DFT results

Crystal	Space group	Case	Method	Remark	Result
ordered Cd0.5Zn0.5S	Pmc21	vanadium on the Zn site	r2SCAN with HSE06 band edges	-	ZPL position for hole capture by a center of charge 0 1.91 eV; Franck–Condon shift for hole capture at charge 0 0.48 eV; mean energy of the phonons coupled to hole capture by a centre of charge 0 33 meV; lower bound on the Huang–Rhys factor S for hole capture in charge state 0 14.5; classical barrier height E_b for nonradiative h⁺ capture at q = 0 1.06 eV; photoluminescence peak energy for radiative recombination of a valence-band hole with the defect in charge state 0 1.43 eV
AgBaAs	P63/mmc	Ag_i	r2SCAN+rVV10 with HSE06 band edges	further charges may be stable	no-phonon line energy for electron trapping by the defect in charge state 0 0.35 eV; lattice relaxation energy for electron capture by the 0 charge state 0.22 eV; average phonon energy for electron capture in charge state 0 11 meV; lower limit on the Huang–Rhys factor for electron capture by a center of charge 0 21.1; classical ΔE_b for nonradiative electron capture at charge 0 0.02 eV
Cs2LiScCl6	R-3m	Mg on Sc's site, site 3a at 0 0 0	r2SCAN+rVV10 with HSE06 band edges	further charges may be stable	no-phonon line energy for electron trapping by the defect in charge state 0 3.79 eV; lattice relaxation energy for electron capture by the 0 charge state 1.68 eV; average phonon energy for electron capture in charge state 0 29 meV; lower limit on the Huang–Rhys factor for electron capture by a center of charge 0 57.1; classical ΔE_b for nonradiative electron capture at charge 0 0.66 eV; PL peak position for radiative electron capture by the 0 charge state 2.11 eV
Pt2RbS3	R-3m	As_S	r2SCAN with HSE06 band edges	-	ZPL position for hole capture by a center of charge -1 1.12 eV; Franck–Condon shift for hole capture at charge -1 0.24 eV; mean energy of the phonons coupled to hole capture by a centre of charge -1 18 meV; lower bound on the Huang–Rhys factor S for hole capture in charge state -1 13.3; classical barrier height E_b for nonradiative h⁺ capture at q = -1 0.80 eV; photoluminescence peak energy for radiative recombination of a valence-band hole with the defect in charge state -1 0.88 eV
Ag2La2O2TeSe	P4mm	Va_Te	r2SCAN with HSE06 band edges	-	no-phonon line energy for electron trapping by the defect in charge state +1 1.46 eV; lattice relaxation energy for electron capture by the +1 charge state 0.44 eV; average phonon energy for electron capture in charge state +1 14 meV; lower limit on the Huang–Rhys factor for electron capture by a center of charge +1 30.8; classical ΔE_b for nonradiative electron capture at charge +1 0.58 eV; PL peak position for radiative electron capture by the +1 charge state 1.01 eV
ordered Hg0.5Zn0.5Se	I-42d	Se_i	r2SCAN+rVV10 with HSE06 band edges	-	no-phonon line energy for electron trapping by the defect in charge state +1 0.60 eV; lattice relaxation energy for electron capture by the +1 charge state 0.34 eV
ZnAg2SiSe4	I-4	Va_Se	r2SCAN with HSE06 band edges	-	no-phonon line energy for electron trapping by the defect in charge state +2 1.07 eV; lattice relaxation energy for electron capture by the +2 charge state 0.49 eV; average phonon energy for electron capture in charge state +2 24 meV; lower limit on the Huang–Rhys factor for electron capture by a center of charge +2 20.1; classical ΔE_b for nonradiative electron capture at charge +2 0.17 eV; PL peak position for radiative electron capture by the +2 charge state 0.58 eV
LaSb5O12	R-3m	Cl_O, 18h site at (0.13, 0.87, 0.72)	r2SCAN with HSE06 band edges	-	ZPL position for hole capture by a center of charge -1 3.27 eV; Franck–Condon shift for hole capture at charge -1 1.23 eV; mean energy of the phonons coupled to hole capture by a centre of charge -1 51 meV; classical barrier height E_b for nonradiative h⁺ capture at q = -1 0.84 eV; photoluminescence peak energy for radiative recombination of a valence-band hole with the defect in charge state -1 2.03 eV; PL band width W(300 K) for hole capture by the -1 state 0.68 eV
zinc-blende aluminum phosphide	-	Al_i	DFT-HSE06	-	ZPL position for hole capture by a center of charge +2 0.88 eV; Franck–Condon shift for hole capture at charge +2 0.15 eV; photoluminescence peak energy for radiative recombination of a valence-band hole with the defect in charge state +2 0.73 eV; PL band width W(300 K) for hole capture by the +2 state 0.21 eV
epsilon-gallium selenide	-	Va_Se, Wyckoff site 2g, x = 0, y = 0, z = 0.35	r2SCAN+rVV10 with HSE06 band edges	-	ZPL position for hole capture by a center of charge -1 1.06 eV; Franck–Condon shift for hole capture at charge -1 0.33 eV; mean energy of the phonons coupled to hole capture by a centre of charge -1 18 meV; lower bound on the Huang–Rhys factor S for hole capture in charge state -1 18.5; classical barrier height E_b for nonradiative h⁺ capture at q = -1 0.40 eV; photoluminescence peak energy for radiative recombination of a valence-band hole with the defect in charge state -1 0.73 eV
SrBa3Sb2O9	P-1	Va_O, Wyckoff position 2i (0.05, 0.56, 0.23)	r2SCAN with HSE06 band edges	further charges may be stable	no-phonon line energy for electron trapping by the defect in charge state +1 2.63 eV; lattice relaxation energy for electron capture by the +1 charge state 1.53 eV; average phonon energy for electron capture in charge state +1 44 meV; lower limit on the Huang–Rhys factor for electron capture by a center of charge +1 34.7; classical ΔE_b for nonradiative electron capture at charge +1 0.20 eV; PL peak position for radiative electron capture by the +1 charge state 1.10 eV
quartz-type BAsO4	P3121	C on O's site, site 6c at 0.13 0.72 0.29	r2SCAN with HSE06 band edges	further charges may be stable	no-phonon line energy for electron trapping by the defect in charge state +2 3.65 eV; lattice relaxation energy for electron capture by the +2 charge state 2.15 eV; PL peak position for radiative electron capture by the +2 charge state 1.49 eV; emission linewidth at 300 K for electron capture by the +2 charge state 0.89 eV
AlMnSi	I4mm	Va_Si	r2SCAN with HSE06 band edges	further charges may be stable	ZPL position for hole capture by a center of charge -4 1.29 eV; Franck–Condon shift for hole capture at charge -4 0.15 eV; mean energy of the phonons coupled to hole capture by a centre of charge -4 43 meV; lower bound on the Huang–Rhys factor S for hole capture in charge state -4 3.5; classical barrier height E_b for nonradiative h⁺ capture at q = -4 2.14 eV; photoluminescence peak energy for radiative recombination of a valence-band hole with the defect in charge state -4 1.14 eV
dithorium oxide phosphate (Th2O(PO4)2)	Cmce	Th_i	r2SCAN with HSE06 band edges	-	ZPL position for hole capture by a center of charge +1 5.17 eV; Franck–Condon shift for hole capture at charge +1 1.23 eV; mean energy of the phonons coupled to hole capture by a centre of charge +1 62 meV; lower bound on the Huang–Rhys factor S for hole capture in charge state +1 19.8; classical barrier height E_b for nonradiative h⁺ capture at q = +1 3.14 eV; photoluminescence peak energy for radiative recombination of a valence-band hole with the defect in charge state +1 3.94 eV
MoErO4F	P21/c	S_F	r2SCAN with HSE06 band edges	further charges may be stable	ZPL position for hole capture by a center of charge -1 3.13 eV; Franck–Condon shift for hole capture at charge -1 1.15 eV; mean energy of the phonons coupled to hole capture by a centre of charge -1 46 meV; lower bound on the Huang–Rhys factor S for hole capture in charge state -1 25.2; classical barrier height E_b for nonradiative h⁺ capture at q = -1 0.85 eV; photoluminescence peak energy for radiative recombination of a valence-band hole with the defect in charge state -1 1.98 eV
strontium zinc oxide (SrZnO2)	Pnma	Va_O, multiplicity 4, Wyckoff letter c, fractional position 0.05, 0.25, 0.74	r2SCAN with HSE06 band edges	further charges may be stable	ZPL position for hole capture by a center of charge +1 2.22 eV; Franck–Condon shift for hole capture at charge +1 1.14 eV; mean energy of the phonons coupled to hole capture by a centre of charge +1 39 meV; lower bound on the Huang–Rhys factor S for hole capture in charge state +1 29.1; classical barrier height E_b for nonradiative h⁺ capture at q = +1 0.26 eV; photoluminescence peak energy for radiative recombination of a valence-band hole with the defect in charge state +1 1.08 eV
Zr2CaF10	C2/c	Va_F, 4e site (0, 0.32, 0.25)	r2SCAN with HSE06 band edges	-	ZPL position for hole capture by a center of charge 0 6.75 eV; Franck–Condon shift for hole capture at charge 0 1.71 eV; mean energy of the phonons coupled to hole capture by a centre of charge 0 47 meV; lower bound on the Huang–Rhys factor S for hole capture in charge state 0 36.3; classical barrier height E_b for nonradiative h⁺ capture at q = 0 3.71 eV; photoluminescence peak energy for radiative recombination of a valence-band hole with the defect in charge state 0 5.04 eV
AuAlSe2	Ibam	Se on Al's site	r2SCAN+rVV10 with HSE06 band edges	further charges may be stable	ZPL position for hole capture by a center of charge -3 1.28 eV; Franck–Condon shift for hole capture at charge -3 0.24 eV; photoluminescence peak energy for radiative recombination of a valence-band hole with the defect in charge state -3 1.03 eV; PL band width W(300 K) for hole capture by the -3 state 0.27 eV
calcium acid pyrophosphate (CaH2P2O7)	C2/c	O_i	r2SCAN with HSE06 band edges	-	no-phonon line energy for electron trapping by the defect in charge state -1 4.62 eV; lattice relaxation energy for electron capture by the -1 charge state 2.88 eV; average phonon energy for electron capture in charge state -1 74 meV; PL peak position for radiative electron capture by the -1 charge state 1.74 eV; emission linewidth at 300 K for electron capture by the -1 charge state 1.15 eV
ordered SnTe0.5S1.5	C2/m	S_Sn, Wyckoff position 4i (0.25, 0, 0.5)	r2SCAN+rVV10 with HSE06 band edges	further charges may be stable	ZPL position for hole capture by a center of charge +1 0.56 eV; classical barrier height E_b for nonradiative h⁺ capture at q = +1 0.00 eV
YRbO2	R-3m	O_i	r2SCAN with HSE06 band edges	further charges may be stable	ZPL position for hole capture by a center of charge -2 3.23 eV; Franck–Condon shift for hole capture at charge -2 1.34 eV; mean energy of the phonons coupled to hole capture by a centre of charge -2 38 meV; lower bound on the Huang–Rhys factor S for hole capture in charge state -2 35.1; photoluminescence peak energy for radiative recombination of a valence-band hole with the defect in charge state -2 1.89 eV
lithium borohydride monoammoniate (Li(NH3)BH4)	Pnma	C_N	r2SCAN+rVV10 with HSE06 band edges	-	ZPL position for hole capture by a center of charge -1 5.18 eV; Franck–Condon shift for hole capture at charge -1 1.75 eV; photoluminescence peak energy for radiative recombination of a valence-band hole with the defect in charge state -1 3.43 eV; PL band width W(300 K) for hole capture by the -1 state 1.03 eV
Na3Tm2InSe6	C2/m	Na on Tm's site	r2SCAN+rVV10 with HSE06 band edges	-	no-phonon line energy for electron trapping by the defect in charge state -1 1.50 eV
Ba2LaTaO6	P21/c	Ba on La's site	r2SCAN with HSE06 band edges	further charges may be stable	no-phonon line energy for electron trapping by the defect in charge state 0 3.98 eV; lattice relaxation energy for electron capture by the 0 charge state 1.44 eV; average phonon energy for electron capture in charge state 0 51 meV; classical ΔE_b for nonradiative electron capture at charge 0 1.12 eV; PL peak position for radiative electron capture by the 0 charge state 2.54 eV; emission linewidth at 300 K for electron capture by the 0 charge state 0.73 eV